PN2F5 (Immm) | r²SCAN+D3(BJ) (remark: doubtful: two programs disagree under rev-vdW-DF2) | cell volume per atom 14 A^3/atom
Ca2CuZn2P3 (P6_3/mmc) | r2SCAN | first-order pressure coefficient of the electronic gap -9.6 meV/GPa | calculated hydrostatic deformation potential of the gap (dE_g/dlnV) 0.73 eV | calculated hydrostatic deformation potential of the lowest direct gap (dE/d ln V) -1.61 eV | hydrostatic bulk modulus 75.7 GPa
FrRbK2Cl4 (P2/m) | rSCAN | formation energy -2.1 eV atom⁻¹
MoRh2Cu (I4/mmm) | r2SCAN | cell volume per atom 14 A^3/atom
Nd3Ag4Sn4 (Immm) | r2SCAN | cell volume per atom 24 A^3/atom
C30H24N4 (P-1) | r²SCAN+rVV10 | calculated hydrostatic deformation potential of the lowest direct gap (dE/d ln V) 1.14 eV | hydrostatic bulk modulus 10.5 GPa
Ca3PbF8 (Pm-3m), ε_biax = +1.6% in the (001) plane, all other strains zero | HSE06+BSE | ground-state direct-exciton binding energy 1.459 eV | excitation energy of the lowest-lying bright excitonic state 5.555 eV | n_BSE(589 nm) 1.678
Na4Li5(BO3)3 (C2/c), at 300 K | r2SCAN | lattice thermal conductivity (κl) along [100] 1.7 W/mK | b-direction phonon thermal conductivity kph 1.4 W/mK
MoIr2Si3 (Pmc2_1) | r2SCAN | EFG Vzz (Mo) -1.88 ×10²¹ V/m² | magnitude of the Mo quadrupole coupling constant 1.00 MHz | highest Mo NQR frequency 0.272 MHz
P21/c Ba3P14(10-1) on P-4m2 Ga2AsP(112) [zincblende (110)], fit 3 | r²SCAN+rVV10 | work of separation 0.264 J/m² | shortest film–substrate distance 2.17 angstrom | interfacial dipole energy -0.528 eV
W2MoSe6 (P-6m2), +1.5% biaxial strain in the (0001) plane | evGW0@r²SCAN | calculated lowest direct bandgap 1.895 eV
CdAlSbTe (R3m), temperature: 600, bands: hse06, carriers: electrons, doping: 19 | phonons at Γ and the response to a field (r²SCAN+rVV10) | static dielectric constant used in AMSET 11.2 | effective polar optical phonon energy 23 meV